When Cl7Cs2KPb2 (space group No. 139) is calculated with r2SCAN+rVV10, the field gradient Vzz (Cs) is -4.57 ×10²¹ V/m², the field gradient's asymmetry (Cs) is 0.00, the quadrupole coupling size (Cs) is 0.379 MHz, the highest NQR line (Cs) is 0.081 MHz, the field gradient Vzz (K) is 0.26 ×10²¹ V/m² and the field gradient's asymmetry (K) is 0.00.
We ran r2SCAN+U on GeMnO6Te (space group No. 149) and found that its field gradient Vzz (Mn) is -0.92 ×10²¹ V/m², its field gradient's asymmetry (Mn) is 0.00, its quadrupole coupling size (Mn) is 7.31 MHz, its highest NQR line (Mn) is 2.19 MHz, its field gradient Vzz (Ge) is 2.07 ×10²¹ V/m² and its field gradient's asymmetry (Ge) is 0.00.
When potassium tetrafluorozincate (space group No. 139) is calculated with DFT-r2SCAN, the field gradient Vzz (K) is -0.86 ×10²¹ V/m², the field gradient's asymmetry (K) is 0.00, the quadrupole coupling size (K) is 1.25 MHz, the highest NQR line (K) is 0.625 MHz, the field gradient Vzz (Zn) is -1.88 ×10²¹ V/m² and the field gradient's asymmetry (Zn) is 0.00.
We ran r2SCAN+rVV10 on MnSiTe3 (space group No. 148) and found that its field gradient Vzz (Mn) is -0.98 ×10²¹ V/m², its field gradient's asymmetry (Mn) is 0.00, its quadrupole coupling size (Mn) is 7.85 MHz, its highest NQR line (Mn) is 2.35 MHz, its field gradient Vzz (Si) is -2.67 ×10²¹ V/m² and its field gradient's asymmetry (Si) is 0.00.
We ran DFT-r2SCAN on AuGa5Sc3 (space group No. 189) and found that its field gradient Vzz (Sc) is -2.26 ×10²¹ V/m², its field gradient's asymmetry (Sc) is 0.13, its quadrupole coupling size (Sc) is 12.0 MHz and its highest NQR line (Sc) is 2.57 MHz.
When CuGa4Mg5 (space group No. 123) is calculated with DFT-r2SCAN, the field gradient Vzz (Cu) is 1.27 ×10²¹ V/m², the field gradient's asymmetry (Cu) is 0.00, the quadrupole coupling size (Cu) is 6.78 MHz and the highest NQR line (Cu) is 3.39 MHz.
We ran DFT-r2SCAN on beta-PbO2 (space group P42/mnm) and found that its field gradient Vzz (Pb) is 12.4 ×10²¹ V/m², its field gradient's asymmetry (Pb) is 0.72, its field gradient Vzz (O) is -12.8 ×10²¹ V/m², its field gradient's asymmetry (O) is 0.17, its quadrupole coupling size (O) is 7.91 MHz and its highest NQR line (O) is 2.36 MHz.
When C12H8CoN2O6 (space group No. 15) is calculated with r2SCAN+rVV10, the field gradient Vzz (N) is 4.42 ×10²¹ V/m², the field gradient's asymmetry (N) is 0.30, the quadrupole coupling size (N) is 2.18 MHz, the highest NQR line (N) is 1.80 MHz, the field gradient Vzz (Co) is -10.5 ×10²¹ V/m² and the field gradient's asymmetry (Co) is 0.31.
When CuAu5 (space group Amm2) is calculated with DFT-r2SCAN, the field gradient Vzz (Cu) is -1.11 ×10²¹ V/m², the field gradient's asymmetry (Cu) is 0.36, the quadrupole coupling size (Cu) is 5.88 MHz and the highest NQR line (Cu) is 3.01 MHz.
When Co4Ti5V (space group No. 123) is calculated with DFT-r2SCAN, the field gradient Vzz (V) is 3.30 ×10²¹ V/m², the field gradient's asymmetry (V) is 0.00, the quadrupole coupling size (V) is 4.15 MHz and the highest NQR line (V) is 0.889 MHz.
When Pd3RhSe8 (space group No. 166) is calculated with r2SCAN+rVV10, the field gradient Vzz (Rh) is 4.13 ×10²¹ V/m² and the field gradient's asymmetry (Rh) is 0.00.
When CaO6TeV (space group No. 163) is calculated with DFT-r2SCAN, the field gradient Vzz (Ca) is -1.12 ×10²¹ V/m², the field gradient's asymmetry (Ca) is 0.94, the quadrupole coupling size (Ca) is 1.10 MHz, the highest NQR line (Ca) is 0.214 MHz, the field gradient Vzz (V) is 7.62 ×10²¹ V/m² and the field gradient's asymmetry (V) is 0.44.
We ran DFT-r2SCAN on Ir2ZnZr2 (space group No. 71) and found that its field gradient Vzz (Zr) is -4.00 ×10²¹ V/m², its field gradient's asymmetry (Zr) is 0.01, its quadrupole coupling size (Zr) is 17.0 MHz, its highest NQR line (Zr) is 5.10 MHz, its field gradient Vzz (Zn) is 11.4 ×10²¹ V/m² and its field gradient's asymmetry (Zn) is 0.67.
We ran r2SCAN+rVV10 on BrI2OTa (space group No. 12) and found that its field gradient Vzz (Ta) is -72.1 ×10²¹ V/m², its field gradient's asymmetry (Ta) is 0.16, its quadrupole coupling size (Ta) is 5527 MHz, its highest NQR line (Ta) is 1181 MHz, its field gradient Vzz (O) is 0.63 ×10²¹ V/m² and its field gradient's asymmetry (O) is 0.56.
When CeO6RhSr2 (space group No. 14) is calculated with DFT-r2SCAN, the field gradient Vzz (Sr) is -3.95 ×10²¹ V/m², the field gradient's asymmetry (Sr) is 0.55, the quadrupole coupling size (Sr) is 29.2 MHz, the highest NQR line (Sr) is 4.74 MHz, the field gradient Vzz (Rh) is -16.2 ×10²¹ V/m² and the field gradient's asymmetry (Rh) is 0.11.
When B6Fe21Mn2 (space group No. 225) is calculated with DFT-r2SCAN, the field gradient Vzz (Mn) is 0.00 ×10²¹ V/m², the field gradient Vzz (B) is 0.46 ×10²¹ V/m², the field gradient's asymmetry (B) is 0.00, the quadrupole coupling size (B) is 0.449 MHz and the highest NQR line (B) is 0.225 MHz.
We ran r2SCAN+rVV10 on AlPSe4 (space group I222) and found that its field gradient Vzz (Al) is -0.67 ×10²¹ V/m², its field gradient's asymmetry (Al) is 0.40, its quadrupole coupling size (Al) is 2.38 MHz, its highest NQR line (Al) is 0.693 MHz, its field gradient Vzz (P) is 0.58 ×10²¹ V/m² and its field gradient's asymmetry (P) is 0.14.
We ran DFT-r2SCAN on Ag2Au3Pt2 (space group No. 12) and found that its field gradient Vzz (Ag) is 2.15 ×10²¹ V/m² and its field gradient's asymmetry (Ag) is 0.36.
When Ge2Pt3Sc2 (space group No. 55) is calculated with DFT-r2SCAN, the field gradient Vzz (Sc) is 1.36 ×10²¹ V/m², the field gradient's asymmetry (Sc) is 0.99, the quadrupole coupling size (Sc) is 7.24 MHz, the highest NQR line (Sc) is 1.39 MHz, the field gradient Vzz (Ge) is 5.45 ×10²¹ V/m² and the field gradient's asymmetry (Ge) is 0.71.
We ran r2SCAN+U on CaMn2O4 (space group No. 70) and found that its field gradient Vzz (Ca) is 5.84 ×10²¹ V/m², its field gradient's asymmetry (Ca) is 0.04, its quadrupole coupling size (Ca) is 5.76 MHz, its highest NQR line (Ca) is 1.23 MHz, its field gradient Vzz (Mn) is 4.59 ×10²¹ V/m² and its field gradient's asymmetry (Mn) is 0.94.
We ran DFT-r2SCAN on LuO8RbSe2 (space group No. 147) and found that its field gradient Vzz (Rb) is 3.37 ×10²¹ V/m², its field gradient's asymmetry (Rb) is 0.00, its quadrupole coupling size (Rb) is 10.9 MHz, its highest NQR line (Rb) is 5.43 MHz, its field gradient Vzz (Lu) is -6.75 ×10²¹ V/m² and its field gradient's asymmetry (Lu) is 0.00.
When MoSe2Te2W (space group No. 187) is calculated with r2SCAN+rVV10, the field gradient Vzz (Te) is -19.6 ×10²¹ V/m², the field gradient's asymmetry (Te) is 0.00, the field gradient Vzz (Se) is -10.0 ×10²¹ V/m² and the field gradient's asymmetry (Se) is 0.00.
When Ag3BaZn2 (space group No. 63) is calculated with DFT-r2SCAN, the field gradient Vzz (Ba) is -6.39 ×10²¹ V/m², the field gradient's asymmetry (Ba) is 0.87, the quadrupole coupling size (Ba) is 36.4 MHz, the highest NQR line (Ba) is 20.4 MHz, the field gradient Vzz (Zn) is 1.30 ×10²¹ V/m² and the field gradient's asymmetry (Zn) is 0.76.
We ran DFT-r2SCAN on CCo2In2La2 (space group No. 12) and found that its field gradient Vzz (C) is -3.26 ×10²¹ V/m² and its field gradient's asymmetry (C) is 0.13.
We ran DFT-r2SCAN on Ga2MgSr3 (space group No. 123) and found that its field gradient Vzz (Mg) is 0.09 ×10²¹ V/m², its field gradient's asymmetry (Mg) is 0.00, its quadrupole coupling size (Mg) is 0.423 MHz, its highest NQR line (Mg) is 0.127 MHz, its field gradient Vzz (Ga) is -0.73 ×10²¹ V/m² and its field gradient's asymmetry (Ga) is 0.00.
We ran DFT-r2SCAN on Ag2Mg2Rh (space group No. 65) and found that its field gradient Vzz (Mg) is 0.72 ×10²¹ V/m², its field gradient's asymmetry (Mg) is 0.00, its quadrupole coupling size (Mg) is 3.48 MHz, its highest NQR line (Mg) is 1.04 MHz, its field gradient Vzz (Rh) is 4.62 ×10²¹ V/m² and its field gradient's asymmetry (Rh) is 0.50.
We ran DFT-r2SCAN on Al2MgY4Zn (space group No. 166) and found that its field gradient Vzz (Mg) is -0.29 ×10²¹ V/m², its field gradient's asymmetry (Mg) is 0.00, its quadrupole coupling size (Mg) is 1.38 MHz, its highest NQR line (Mg) is 0.413 MHz, its field gradient Vzz (Zn) is 0.84 ×10²¹ V/m² and its field gradient's asymmetry (Zn) is 0.00.
We ran DFT-r2SCAN on STlZr3 (space group No. 63) and found that its field gradient Vzz (Tl) is 21.8 ×10²¹ V/m², its field gradient's asymmetry (Tl) is 0.50, its field gradient Vzz (S) is -1.74 ×10²¹ V/m², its field gradient's asymmetry (S) is 0.49, its quadrupole coupling size (S) is 2.93 MHz and its highest NQR line (S) is 1.52 MHz.
We ran DFT-r2SCAN on MoNiPt6 (space group C2/m) and found that its field gradient Vzz (Mo) is -1.41 ×10²¹ V/m², its field gradient's asymmetry (Mo) is 0.29, its quadrupole coupling size (Mo) is 0.752 MHz, its highest NQR line (Mo) is 0.222 MHz and its field gradient Vzz (Ni) is 6.39 ×10²¹ V/m².
We ran DFT-r2SCAN on Ru5Ti6V (space group No. 71) and found that its field gradient Vzz (V) is 0.26 ×10²¹ V/m², its field gradient's asymmetry (V) is 0.38, its quadrupole coupling size (V) is 0.329 MHz and its highest NQR line (V) is 0.070 MHz.
We ran DFT-r2SCAN on Ba2PdPt2 (space group No. 15) and found that its field gradient Vzz (Ba) is 11.1 ×10²¹ V/m², its field gradient's asymmetry (Ba) is 0.58, its quadrupole coupling size (Ba) is 63.4 MHz, its highest NQR line (Ba) is 33.4 MHz, its field gradient Vzz (Pd) is -8.72 ×10²¹ V/m² and its field gradient's asymmetry (Pd) is 0.04.
We ran DFT-r2SCAN on MgZr3As4 (space group Cmmm) and found that its field gradient Vzz (Mg) is 0.25 ×10²¹ V/m², its field gradient's asymmetry (Mg) is 0.80, its quadrupole coupling size (Mg) is 1.19 MHz and its highest NQR line (Mg) is 0.325 MHz.